When Al3NAs2 in Imm2 is calculated with PET-OMat-S (machine-learned potential), the cell volume V is 218.4 Å³, the number of atoms in the cell is 12 and the volume per atom is 18.20 Å³. When MgCdZn2Se4 in I-4 is calculated with r²SCAN+rVV10, the cell volume V is 395.4 Å³ and the number of formula units Z is 2. We ran r2SCAN on Ta6C5 in C2/m and found that its cell volume V (22 atoms) is 263.2 Å³ and its volume per atom is 11.97 Å³. We ran PET-MAD-S 1.6 (machine-learned potential) on MgLa4HgSe8 in I-4 and found that its cell volume V is 742.8 Å³ and its number of formula units Z is 2. When Fe3Co2Pt in P4/mmm is calculated with PET-OMat-S (machine-learned potential), the cell volume V is 73.89 Å³ and the number of atoms in the cell is 6. We ran HSE06 on KCaI2Br in Cmcm and found that its cell volume V is 771.0 Å³ and its number of formula units Z is 4. We ran optB88-vdW on beta-TeO3 and found that its cell volume V (hexagonal axes) is 296.6 Å³, its number of atoms in the cell is 24 and its volume per atom is 12.36 Å³. We ran GFN1-xTB (tight binding) on Ga3Al3As5P in Cm and found that its cell volume V (Z = 2) is 541.8 Å³. When Ag3Hg2In3Te8 in P-4 is calculated with r²SCAN+rVV10, the cell volume V (Z = 1) is 542.6 Å³. When BrF3 in P212121 is calculated with r²SCAN+D4, the cell volume V is 252.8 Å³ and the number of formula units Z is 4. We ran r²SCAN+rVV10 on YAu3 in Pmmn and found that its cell volume V is 155.9 Å³ and its number of formula units Z is 2. When LaMoN3 in Ama2 is calculated with WC, the cell volume V (20 atoms) is 323.6 Å³. We ran SevenNet-l3i5+D3(BJ) (machine-learned potential) on pyrite-type SiO2 in Pa-3 and found that its cell volume V (Z = 4) is 87.92 Å³ and its volume per atom is 7.327 Å³. When Ca2BiSbSe4F2 in Imma is calculated with rev-vdW-DF2, the cell volume V (Z = 4) is 933.3 Å³ and the volume per atom is 23.33 Å³. We ran r²SCAN+D3(BJ) on Hf2TeSeH2I2 in Pm and found that its cell volume V is 174.0 Å³ and its number of formula units Z is 1. When Cr3F8 in P-1 is calculated with r²SCAN+U, the cell volume V (11 atoms) is 143.2 Å³.